1. LiK2BiCl6 in R3: CAM-B3LYP calculated E$_{g}$ 7.58 eV